r2SCAN+rVV10 gives a-Si27.9La8.8O51.9N11.4 (remark: a learned potential made the glass) an electronic dielectric constant of 2.97 and a static dielectric constant κ of 9.19.
r2SCAN+rVV10 gives a-Si-Mg-Ge-O (cation ratio Si:Mg:Ge = 66:20:14) (remark: a learned potential made the glass; the cells have voids) an electronic dielectric constant of 2.35 and a static dielectric constant κ of 5.33.
r2SCAN+rVV10 gives amorphous Y-doped Ta2O5 (11 cation % Y) (remark: a learned potential made the glass) an electronic dielectric constant of 4.27 and a static dielectric constant κ of 19.2.
r2SCAN+rVV10 predicts that amorphous silicon-antimony-tellurium (21 at.% Si, 15 at.% Sb and 64 at.% Te) (remark: a learned potential made the glass) has an electronic dielectric constant of 11.4 and a static dielectric constant κ of 20.6.